* SrMnHfN3 (P21/m): r²SCAN volume of the unit cell (12 atoms) 182.9 Å³, volume per atom 15.24 Å³
* aluminum gallium nitride (AlGaN2) (Cm): GGA-PBEsol (remark: doubtful: it relaxed to a cell whose proportions differ from the given one's by over 8%) volume of the conventional unit cell 174.6 Å³, number of formula units Z 4